Calculated properties

tetragonal ZrInAl2 [P4/mmm, No. 123] by r2SCAN meta-GGA -> cell volume V (4 atoms) 75.00 Å³
trigonal Na3F2Cl [P-3m1, No. 164] by PET-MAD-S 1.6 (machine-learned potential) -> cell volume V 90.76 Å³, number of atoms in the cell 6
tetragonal EuHCl [P4/nmm, No. 129] by r2SCAN meta-GGA -> cell volume V 111.5 Å³, number of formula units Z 2
Hg2Zn3S3Se2 [Cm] by GGA-PBE -> cell volume V (20 atoms) 483.1 Å³
monoclinic Na2Ga2Te3Se [C2, No. 5] by r2SCAN+rVV10 -> cell volume V 494.2 Å³, number of formula units Z 2, volume per atom 30.89 Å³
HfTiCu [P4/nmm] by r2SCAN meta-GGA -> cell volume V 100.9 Å³, number of atoms in the cell 6
tetragonal Ti2Rh [I4/mmm, No. 139] by r2SCAN meta-GGA -> cell volume V (Z = 2) 91.22 Å³
monoclinic Sb2AsS2 [C2/m, No. 12] by GGA-PBEsol -> cell volume V (20 atoms) 464.7 Å³
tetragonal Cu16Cd7CrO32 [I-4, No. 82] by r2SCAN+U -> cell volume V (112 atoms) 1173 Å³, volume per atom 10.47 Å³
YAg2Si2 [Fmmm] by GGA-PBEsol -> cell volume V 357.2 Å³, number of formula units Z 4
cubic MoAl12 [Im-3, No. 204] by GGA-PBEsol -> cell volume V 428.0 Å³, number of formula units Z 2
tetragonal Nb4Ru [I4/m, No. 87] by optPBE-vdW -> cell volume V 172.3 Å³, number of formula units Z 2, volume per atom 17.23 Å³
monoclinic NiIn2GeO6 [P21/c, No. 14] by r2SCAN+U -> cell volume V (Z = 2) 209.6 Å³
tetragonal Au6LiAgZn4 [I4/mmm, No. 139] by AM05 -> cell volume V 375.5 Å³, number of atoms in the cell 24
TiTaMoO6 [P-31m] by r2SCAN+U -> cell volume V (Z = 2) 199.8 Å³
tetragonal Ba5Sb2OSe [P4/mmm, No. 123] by r2SCAN meta-GGA -> cell volume V 336.1 Å³, number of atoms in the cell 9
cubic WSe3 [Pm-3m, No. 221] by GFN1-xTB (tight binding) -> cell volume V 117.7 Å³, number of atoms in the cell 4
monoclinic Hf2CuGe [P21/m, No. 11] by r2SCAN meta-GGA -> cell volume V (Z = 2) 141.1 Å³, volume per atom 17.64 Å³
orthorhombic NiO2 [Cmcm, No. 63] by r2SCAN+rVV10 -> cell volume V 105.4 Å³, number of atoms in the cell 12, volume per atom 8.781 Å³
tetragonal Mn2ZnGe2O7 [P-421m, No. 113] by PBE+U -> cell volume V 320.2 Å³, number of atoms in the cell 24
NiAs-type CrTe [P63/mmc] by CHGNet 0.3.0 (machine-learned potential) -> cell volume V 92.80 Å³, number of atoms in the cell 4, volume per atom 23.20 Å³
cubic TaO [Pm-3m, No. 221] by r2SCAN+rVV10 -> cell volume V 74.04 Å³, number of formula units Z 3, volume per atom 12.34 Å³
tetragonal La2Co2AlSi [P4mm, No. 99] by MACE-MPA-0 (machine-learned potential) -> cell volume V 125.2 Å³, number of atoms in the cell 6, volume per atom 20.87 Å³
rhombohedral RhPt8B [R3m, No. 160] by r2SCAN meta-GGA -> cell volume V (hexagonal axes, 30 atoms) 429.9 Å³, volume per atom 14.33 Å³
orthorhombic Li3Mg13 [Amm2, No. 38] by r2SCAN meta-GGA -> cell volume V 702.4 Å³, number of formula units Z 2
monoclinic Fe8Co2Ni [C2/m, No. 12] by r2SCAN meta-GGA -> cell volume V (Z = 2) 253.9 Å³
tetragonal BaPdGe3 [I4mm, No. 107] by GGA-PBEsol -> cell volume V 211.3 Å³, number of atoms in the cell 10, volume per atom 21.13 Å³
L12 Ni3Co [Pm-3m, No. 221] by MACE-MPA-0 (machine-learned potential) -> cell volume V 43.82 Å³, number of formula units Z 1, volume per atom 10.95 Å³
monoclinic CH5NO2 [Pc, No. 7] by vdW-DF2 -> cell volume V (Z = 2) 161.8 Å³, volume per atom 8.990 Å³
hexagonal Mg3Ir2PtIn3 [P-62m, No. 189] by PET-OMat-S (machine-learned potential) -> cell volume V 164.7 Å³, number of atoms in the cell 9
rhombohedral Pb4SnS2Se3 [R-3m, No. 166] by r2SCAN meta-GGA -> cell volume V (hexagonal axes) 836.9 Å³, number of formula units Z 3, volume per atom 27.90 Å³
orthorhombic Zn4SSeTe2 [Amm2, No. 38] by GGA-PBEsol -> cell volume V (16 atoms) 387.9 Å³